Simulation summary

Ni$_{2}$LaB in #180 by r²SCAN → shortest Ni–B bond length 2.07 Å, shortest La–Ni bond length 2.81 Å
ZnCu$_{2}$AuY$_{4}$ in #166, (10$\bar{1}$0) slab, film 7.1 angstroms in thickness by r²SCAN → surface energy σ 1.26 J/m²
Gd$_{2}$OS$_{2}$ in #14 by r²SCAN → compression modulus 93 GPa
dicesium selenide in #62 by HSE06 → calculated direct band gap 2.93 eV, calculated band gap with SOC 2.87 eV
manganese(II) metaphosphate in #15 by r2SCAN+U → √⟨u²⟩ per Cartesian component for Mn at 298 K 0.094 Å, √⟨u²⟩ per Cartesian component for P at 298 K 0.089 Å, √⟨u²⟩ per Cartesian component for O at 298 K 0.125 Å
Mg2HfSnO6 in R3 by r²SCAN → square of the largest thickness-shear coupling factor k 0.9 %, thin-film piezo coefficient e31f (max.) 0.59 C/m², (e$_{31}$,f²/ε)_max 2.9 GPa
zinc indate in #62 by r²SCAN → static k value 13.0
MgNa$_{6}$S$_{4}$ in #186, interstitial Mg (Mg$_{i}$) by HSE06 (remark: further charges may be stable) → trap level E$_{t}$ − E$_{v}$ (+2/0) 3.25 eV, trap depth E$_{c}$ − E$_{t}$ (+2/0) 0.31 eV
NaCl-type magnesium selenide, interstitial Mg (Mg$_{i}$) by HSE06 (remark: further charges may be stable) → trap level E$_{t}$ − E$_{v}$ (+2/+1) 2.58 eV, trap depth E$_{c}$ − E$_{t}$ (+2/+1) 0.08 eV
K2NiF4-type dicalcium germanate, self-trapped hole by r²SCAN → E$_{trap}$ 0.52 eV, energy level above the valence band maximum 1.98 eV, lattice deformation energy 1.46 eV, hopping barrier 0.06 eV
hexagonal GaInO$_{3}$ in #194 by r²SCAN → mass density 6.71 g cm⁻³, formation energy with respect to competing phases -2 meV/atom, E$_{coh}$ per atom 4.72 eV/atom
Mn$_{2}$YB$_{2}$ in #15 by r2SCAN with spin–orbit coupling → spin contribution to the magnetization 0.91 T
Al$_{2}$Au$_{2}$Eu in #129 by r²SCAN → elastic shear modulus 31.6 GPa, tensile modulus 84.8 GPa, transverse contraction ratio 0.34, mass density 9.69 g cm⁻³, bulk modulus (K) 88.7 GPa, universal anisotropy 0.47
Ga2TiO5 in P21 by r²SCAN → mean atomic volume 11.1 Å3/atom
Sr3Ga4O9 in P-1, Ga on Sr's site, site 2i at 0.31 0.21 0.46, in the growth that favours it most by r2SCAN with HSE06 band edges → defect formation energy with E$_{F}$ halfway between the VBM and CBM 0.68 eV
ordered Cd$_{0.5}$Hg$_{0.5}$S$_{0.25}$Se$_{0.25}$Te$_{0.5}$ in #35 by GGA-PBEsol → mean atomic volume 30.4 Å3/atom